| formula | space group | functional | remark | net magnetic moment [μB/formula unit] |
|---|---|---|---|---|
| Sr3US7 | Imm2, no. 44 | r2SCAN+rVV10 | - | 2.00 |
| Li3Ni3AgO8 | R-3m, no. 166 | LDA (VWN) | another spin order may be lower | 2.69 |